crystal  symmetry  functional  remark  rms displacement along one axis (B, 0 K) [pm]  rms displacement along one axis (B, 300 K) [pm]  rms displacement along one axis (C, 0 K) [pm]  rms displacement along one axis (C, 300 K) [pm]  rms displacement along one axis (N, 0 K) [pm]  rms displacement along one axis (N, 300 K) [pm]
RbBC4N4  I41/a  r²SCAN  The slope is steeper than 3 meV/K, far beyond any that we have tested, so it's doubtful  6.9  15.8  7.6  16.9  9.1  20.4